DFT results

crystal & space group & system & theory & remark & result \\
\hline
CaGa2Al4 & Cmmm & - & r2SCAN & - & 4s-projected electron count per Ga site in the occupied bands 1.1; DOS-weighted average of E − EF over occupied Ga 4s states -6.78 eV; 4p-projected electron count per Ga site in the occupied bands 2.6; DOS-weighted average of E − EF over occupied Ga 4p states -3.25 eV; 3p-projected electron count per Al site in the occupied bands 2.1; DOS-weighted average of E − EF over occupied Al 3p states -4.31 eV \\
Cl7 Mn2 Rb3 & I4/mmm & neutral vacant manganese site (VMn), μ_Mn at the Mn-rich limit & r2SCAN+U+rVV10 & - & net magnetic moment change Δμ 3 μB \\
C8H4N2S2 & P2_1/c & at 1.5 GPa & HSE06+D3 & - & cell parameter a 3.755 Å; unit-cell parameter b 15.89 Å; lattice parameter c 6.847 Å; ρ 1.829 g/cm^3; mean nearest-neighbor separation 1.261 Å; distance from hydrogen to the closest atom in its first coordination shell 1.080 Å \\
B4P2AsSb & R3m & - & r2SCAN & doubtful & c-axis phonon thermal conductivity κph at T = 300 K 70.61 W m-1 K-1 \\
B4 Mn1 Ta1 W2 & Pmm2 & - & r2SCAN & - & d(log moment)/d(log volume) 1.73; B 298 GPa \\
B1 Mn1 Pt1(111) & Cmcm & - & r2SCAN & - & surface energy γ 1.64 J m⁻² \\
Au1 Ba1 Mg1 & P-6m2 & neutral antisite gold on the magnesium sublattice (AuMg), calculated in a cell of 24 atoms & r2SCAN & - & density of states within about 0.4 eV of the Fermi energy 0.692 states/eV per atom \\
Au2 Co1 In2 & P3m1 & - & optPBE-vdW & - & formation energy from the elements 0.02 eV per atom \\
CuC4N2H4Cl2 & C2/m & - & r2SCAN+rVV10 shifted to the HSE06 gap & - & energy at which direct absorption first reaches 1 per micrometre 3.25 eV; calculated absorption onset relative to the band gap 0.08 eV; energy at which direct absorption first reaches 10 per micrometre 3.32 eV; direct contribution to the absorption coefficient at 589 nm 0.00 per μm; photovoltaic efficiency limit of a 0.5 μm film from direct optical transitions 2.2 % \\
Br1 I1 Zr1 & Cm & - & r2SCAN & - & formation energy from the elements -1.24 eV per atom \\
As1 Au1 K1 Rb1 & Ama2 & - & r2SCAN & doubtful & mean clamped-ion dielectric constant 6.209; n∞ (orientational average) 2.492 \\
Ag1 Cd1 In1 S3 & Cm & temp. 300 K & r2SCAN+rVV10 & - & phonon thermal conductivity in the a direction inside one 100 nm grain 0.68 W m-1 K-1; lattice thermal conductivity along the b axis within a single 100 nm grain 1.2 W m-1 K-1; single-grain lattice thermal conductivity κl (c axis, 100 nm grain) 0.62 W m-1 K-1 \\
MgZnSe2 & Pmn21 & interstitial H & DD-RSH-CAM & - & transition level (1+/1-) above Ev 2.16 eV; transition level (1+/1-) below Ec 1.66 eV \\
ordered Mg0.5Zn0.5Te0.5Se0.5 & R3m & substitutional lithium on the magnesium site (LiMg) & r2SCAN+rVV10 with HSE06 band edges & - & acceptor ionization energy (0/1-) 0.11 eV; acceptor level (0/1-) below Ec 2.43 eV \\
Cu1 Ga1 O4 Pt1 & Imma & temp. 300 K & r2SCAN & - & phonon thermal conductivity in the a direction inside one 100 nm grain 4.5 W m-1 K-1; lattice thermal conductivity along the b axis within a single 100 nm grain 5.4 W m-1 K-1; single-grain lattice thermal conductivity κl (c axis, 100 nm grain) 3.8 W m-1 K-1 \\
K1 O2 Sc1(11-20) & P6_3/mmc & film 6.4 angstroms in thickness & r2SCAN+D3(BJ) & - & CBM depth below vacuum 0.67 eV \\